First-principles data

## In0.125Ga0.875As0.125Sb0.875/In0.5625Al0.4375As on GaSb(001)
HSE06 + spin-orbit coupling results
electron barrier from the first layer into the second: -0.169 eV
hole barrier from the first layer into the second: 0.652 eV
calculated first layer's gap: 0.404 eV
calculated second layer's gap: 0.887 eV

## Si/Ge on Si0.5Ge0.5(001)
HSE06 + spin-orbit coupling results
electron barrier from the first layer into the second: 0.674 eV
hole barrier from the first layer into the second: -0.785 eV
calculated first layer's gap: 0.793 eV
calculated second layer's gap: 0.681 eV
measured: the interface of Si with Ge: conduction band offset 0.26 eV (in size, capacitance-voltage), valence band offset 0.4 eV (in size, polycrystalline Ge film on n-type and p-type Si)

## interface of AlP0.875As0.125 with Ga0.9375Al0.0625As grown on In0.25Al0.75P(001)
HSE06 + spin-orbit coupling results
electron barrier from the first layer into the second: 0.435 eV
hole barrier from the first layer into the second: -1.003 eV
calculated first layer's gap: 2.016 eV
calculated second layer's gap: 1.448 eV

## interface of NaTaO3 with Na0.5K0.5TaO3 grown on NaTaO3(001)
a dielectric-dependent hybrid + spin-orbit coupling results
remark: this method failed a lab check: barrier for electrons
electron barrier from the first layer into the second: -0.270 eV

## interface of Al0.25In0.75P with Al0.8125In0.1875As grown on InP(001)
HSE06 + spin-orbit coupling results
electron barrier from the first layer into the second: 0.157 eV
hole barrier from the first layer into the second: -0.162 eV
calculated first layer's gap: 1.759 eV
calculated second layer's gap: 1.753 eV

## interface of GaP0.6875As0.3125 with Ga0.0625Al0.9375P grown on AlP(001)
HSE06 + spin-orbit coupling results
electron barrier from the first layer into the second: -0.566 eV
hole barrier from the first layer into the second: 0.815 eV
calculated first layer's gap: 1.997 eV
calculated second layer's gap: 2.246 eV

## interface of GaSb0.5625As0.4375 with Ga0.375In0.625As grown on InP(110)
HSE06 + spin-orbit coupling results
electron barrier from the first layer into the second: -0.542 eV
hole barrier from the first layer into the second: 0.400 eV
calculated first layer's gap: 0.695 eV
calculated second layer's gap: 0.553 eV

## interface of AlSb with Ga0.875In0.125Sb grown on Ga0.875In0.125Sb(001)
HSE06 + spin-orbit coupling results
electron barrier from the first layer into the second: -0.644 eV
hole barrier from the first layer into the second: -0.477 eV
calculated first layer's gap: 1.54 eV
calculated second layer's gap: 0.416 eV

## interface of Si with Ge0.6875Si0.3125 grown on Si0.6875Ge0.3125(001)
HSE06 + spin-orbit coupling results
electron barrier from the first layer into the second: 0.441 eV
hole barrier from the first layer into the second: -0.557 eV
calculated first layer's gap: 0.918 eV
calculated second layer's gap: 0.802 eV

## In0.375Ga0.625P/AlAs on GaAs(110)
HSE06 + spin-orbit coupling results
electron barrier from the first layer into the second: -0.080 eV
hole barrier from the first layer into the second: 0.114 eV
calculated first layer's gap: 1.935 eV
calculated second layer's gap: 1.969 eV

## interface of Ga0.8125Al0.1875As with GaSb0.5P0.5 grown on Ga0.8125Al0.1875As(001)
HSE06 + spin-orbit coupling results
electron barrier from the first layer into the second: 0.226 eV
hole barrier from the first layer into the second: -0.500 eV
calculated first layer's gap: 1.53 eV
calculated second layer's gap: 1.26 eV

## interface of GaP with AlP grown on AlP0.9375Sb0.0625(001)
HSE06 + spin-orbit coupling results
electron barrier from the first layer into the second: -0.484 eV
hole barrier from the first layer into the second: 0.635 eV
calculated first layer's gap: 2.022 eV
calculated second layer's gap: 2.173 eV
measured: the interface of AlP with GaP (zincblende): valence band offset 0.55 eV (GaP's edge is the higher)

## β-Al1.25In0.25Ga0.5O3/β-Al0.5Ga1.5O3 on β-Al0.5Ga1.5O3(−201)
a dielectric-dependent hybrid + spin-orbit coupling results
electron barrier from the first layer into the second: -0.416 eV
calculated first layer's gap: 6.019 eV
calculated second layer's gap: 5.554 eV

## interface of Cd0.6875Hg0.3125S with Zn0.75Cd0.25Se0.6875Te0.3125 grown on InP(110)
HSE06 + spin-orbit coupling results
electron barrier from the first layer into the second: 0.811 eV
hole barrier from the first layer into the second: -0.678 eV
calculated first layer's gap: 1.473 eV
calculated second layer's gap: 1.607 eV

## interface of GaSb with AlSb0.75As0.25 grown on AlSb0.75As0.25(001)
HSE06 + spin-orbit coupling results
electron barrier from the first layer into the second: 0.187 eV
hole barrier from the first layer into the second: 0.636 eV
calculated first layer's gap: 0.650 eV
calculated second layer's gap: 1.47 eV

## interface of In0.1875Al0.3125Ga0.5As with Al0.875In0.125As grown on GaAs(001)
HSE06 + spin-orbit coupling results
electron barrier from the first layer into the second: -0.008 eV
hole barrier from the first layer into the second: 0.327 eV
calculated first layer's gap: 1.550 eV
calculated second layer's gap: 1.869 eV